DFT (r2SCAN) run on CaAgRhF6 [#102] (remark: signs depend on the cell's orientation) finished: nonlinear optical coefficient d31 = -11.6 pm/V, nonlinear optical coefficient d33 = 1.76 pm/V
DFT (r2SCAN) run on Al2SnO(BO3)2 [#155] (remark: signs depend on the cell's orientation) finished: nonlinear optical coefficient d11 = -3.08 pm/V
DFT (r2SCAN) run on half-Heusler TbNiSb [F-43m] (remark: signs depend on the cell's orientation) finished: nonlinear optical coefficient d14 = -207 pm/V
DFT (r2SCAN) run on Cu2MgSiTe4 [#121] (remark: signs depend on the cell's orientation) finished: nonlinear optical coefficient d14 = -109 pm/V
DFT (r2SCAN) run on Cu3VTe2S2 [#35] (remark: signs depend on the cell's orientation) finished: nonlinear optical coefficient d33 = -27.5 pm/V, nonlinear optical coefficient d31 = 25.9 pm/V, nonlinear optical coefficient d32 = -2.00 pm/V
DFT (r2SCAN) run on Cu2MoSe4 [#121] (remark: signs depend on the cell's orientation) finished: nonlinear optical coefficient d14 = 72.3 pm/V
DFT (r2SCAN) run on Ag3AuS2 [R32] (remark: signs depend on the cell's orientation) finished: nonlinear optical coefficient d11 = 28.1 pm/V
DFT (r2SCAN) run on TeOF2 [#4] (remark: signs depend on the cell's orientation) finished: nonlinear optical coefficient d22 = -0.87 pm/V, nonlinear optical coefficient d14 = 0.78 pm/V, nonlinear optical coefficient d23 = -0.75 pm/V, nonlinear optical coefficient d16 = 0.19 pm/V